Crystal & Space group & Functional & Result \\
\hline
IrNi$_3$Cu$_4$ & Cmm2 & r2SCAN+rVV10 & unit cell volume (Z = 2) 182.7 Å³ \\
LaSi & P2$_1$/m & r2SCAN & volume of the conventional unit cell (4 atoms) 103.5 Å³ \\
rock salt PbSe & Fm$\bar{3}$m & PET-MAD-S 1.6 (machine-learned potential) & unit cell volume (8 atoms) 236.7 Å³ \\
WB2 & R-3m & HSE06 & unit cell volume (hexagonal axes, 9 atoms) 85.06 Å³ \\
BaPtCuGe2 & I-4m2 & r2SCAN & cell volume V 215.9 Å³; number of formula units Z 2 \\
Sc$_2$WTe$_5$ & P$\bar{1}$ & r2SCAN+rVV10 & conventional cell volume (Z = 4) 932.5 Å³; volume per atom 29.14 Å³ \\
Ta$_3$Ir$_3$Bi$_2$ & Cm & r2SCAN+rVV10 & cell volume V 3264 Å³; number of atoms in the cell 160 \\
SrMgTe$_2$ & R$\bar{3}$m & PBEsol & unit cell volume (hexagonal axes, 12 atoms) 368.5 Å³ \\
Th(PO$_4$)Cl & P2$_1$/c & r2SCAN+rVV10 & cell volume V (28 atoms) 430.9 Å³ \\
LaMgGe & Cmcm & r2SCAN & conventional cell volume 346.0 Å³; number of formula units Z 4 \\
MgCNi3 & Pm-3m & LDA & volume of the conventional unit cell (5 atoms) 52.09 Å³ \\
CsTlW$_2$O$_8$ & P$\bar{3}$m1 & r2SCAN & volume of the unit cell (12 atoms) 253.1 Å³ \\